r²SCAN+rVV10 gives triclinic C5H5O4Cl (P-1, No. 2) a Cl 3p PDOS per atom integrated over occupied states of 5.0 and a DOS-weighted average of E − E_VBM over occupied Cl 3p states of -2.62 eV.